compound & space group & method & ρ0λ along c [10⁻¹⁶ Ω m²] \\
\hline
Ni2CuSn & I4/mmm, No. 139 & r2SCAN meta-GGA & 6.634 \\